{"formula": "cubic Sr6HfO8", "sg": "Fm-3m, cubic", "xc": "PBEsol", "single-crystal elastic constant C44 [GPa]": 56.50, "Voigt-Reuss-Hill Poisson ratio ν_VRH": 0.240}
{"formula": "orthorhombic Ti2W3C5", "sg": "Amm2, orthorhombic", "xc": "MACE-MPA-0 (machine-learned potential)", "lowest optical phonon frequency at Γ (imaginary shown as negative) [cm⁻¹]": 99.98}
{"formula": "Zr2FeIr3", "sg": "R-3m", "xc": "r2SCAN", "absolute local spin moment on Fe including SOC [μ_B]": 2.90}
{"formula": "orthorhombic ThNiSn", "sg": "Pnma, orthorhombic", "xc": "r2SCAN", "modulus of elasticity in shear [GPa]": 45, "Young's modulus (Y) [GPa]": 117}